Computed values

Q: What does r2SCAN+rVV10 give for CaIn2Bi2 [Cmcm]?
A: The ħω_p is 4.97 eV, the rms band velocity at the Fermi level is 8.13 ×10⁵ m/s, the figure of merit ρ0λ is 17.7 ×10⁻¹⁶ Ω m², the minimum unscreened plasma frequency is 2.83 eV, the largest principal value of ωp is 5.77 eV and the ρλ along the most favorable axis is 13.5 ×10⁻¹⁶ Ω m².

Task: estimate the DFT-r2SCAN result for orthorhombic PrGaO3 (at 300 K).
Answer: lattice thermal conductivity along the a axis 5.1 W/(m·K), κph ∥ b 5.8 W/(m·K) and lattice thermal conductivity κl in the c direction 6.6 W/(m·K)

Task: estimate the r2SCAN+rVV10 shifted to the HSE06 gap result for C18H20O2 [P-1, No. 2].
Answer: long-wavelength limit of the optical refractive index n∞ 1.75, high-frequency dielectric constant ε∞ 3.06, real refractive index (589 nm) 1.79, static electronic birefringence 0.130, double refraction for 589 nm light 0.148 and Abbe number 26

Task: estimate the DFT-r2SCAN result for Mg2Pd3Ga [P-3m1].
Answer: elastic constant C11 195 GPa, elastic constant C12 99.6 GPa, elastic constant C13 78.3 GPa, elastic constant C33 209 GPa, elastic constant C44 27.2 GPa and elastic constant C14 -26.6 GPa

Q: What does DFT-HSE06 give for silver manganese fluoride (Ag3MnF7) [Cm, No. 8]?
A: The size of the largest magnetic moment inside any manganese atomic sphere is 3.29 μ_B, the size of the largest magnetic moment inside any silver atomic sphere is 0.30 μ_B and the size of the largest magnetic moment inside any fluorine atomic sphere is 0.20 μ_B.

Q: What does DFT-HSE06 give for hafnium titanium nickel arsenide (Hf2TiNi4As4) [Pm, No. 6]?
A: The theoretical band gap Eg is 0.00 eV.

Q: What does DFT-HSE06 give for AgPtCl2F4 [C2/m, No. 12]?
A: The theoretical minimum direct band gap is 0.67 eV.

Task: estimate the DFT-r2SCAN result for Hf2RuPt [Cmcm].
Answer: Vzz at the Ru nucleus -5.91 ×10²¹ V/m², Ru-site field-gradient asymmetry parameter 0.03, Ru quadrupolar coupling magnitude 65.8 MHz and highest zero-field quadrupole resonance frequency of the Ru nuclei 19.7 MHz

Q: What does DFT-r2SCAN give for the (001) surface of Pr3NS3 [Pnma] (ending in S over S, Pr, Pr, Pr, NS, NS, Pr, Pr, Pr, S, S, S, S and 2 Pr) (remark: 4f levels left out)?
A: The offset of occupied surface levels above the VB edge is 0.12 eV and the half the trace of the surface stress tensor (tensile positive) is -0.2 N/m.

Q: What does r2SCAN+U give for molybdenum oxide (Mo5O14) [P-1, No. 2]?
A: The effective mass of holes in the [1−10] direction is 0.44 mₑ and the effective mass of holes in a direction inclined at 13° to [110] is 6.7 mₑ.

Task: estimate the r2SCAN+rVV10 result for rubidium mercury platinum bromide (Rb2HgPtBr6) [Fm-3m, No. 225].
Answer: Vzz at the Rb nucleus 0.00 ×10²¹ V/m², Vzz at the Hg nucleus 0.00 ×10²¹ V/m², Vzz at the Pt nucleus 0.00 ×10²¹ V/m², Vzz at the Br nucleus 50.8 ×10²¹ V/m², Br-site field-gradient asymmetry parameter 0.00 and Br quadrupolar coupling magnitude 379 MHz

Task: estimate the DFT-r2SCAN result for TiNiRuGa [F-43m].
Answer: interband part of Im ε(ω) at a photon energy of 3 eV 23 and interband part of Im ε(ω) at a photon energy of 5 eV 11

Q: What does DFT-r2SCAN give for Cu6VWSe8 [F-43m]?
A: The elastic constant C11 is 58.5 GPa, the elastic constant C12 is 26.2 GPa and the elastic constant C44 is 19.8 GPa.

Q: What does DFT-r2SCAN give for cesium potassium magnesium fluoride (Cs3KMg2F9) [P-3m1, No. 164]?
A: The volume per atom is 16.9 Å³/atom.

Q: What does DFT-r2SCAN give for SnV6O8F6 [C2/m, No. 12]?
A: The bulk elastic modulus is 115 GPa.

Task: estimate the DFT-r2SCAN result for iron vanadium selenide (FeV2Se4) [Cm, No. 8].
Answer: energy above hull (E_hull) 25 meV/atom, cohesive energy Ec 4.26 eV/atom and ρ 5.85 g/cm³